Computed values

r²SCAN+rVV10 shifted to the HSE06 gap run on orthorhombic K5O2Br (Cmcm) finished: long-wavelength index of refraction = 1.65, ε_inf = 2.71, refractive index n (λ = 589 nm) = 1.81, long-wavelength birefringence = 0.021, birefringence Δn at 589 nm = 0.028, direct optical absorption onset E_onset at 1 μm⁻¹ = 2.18 eV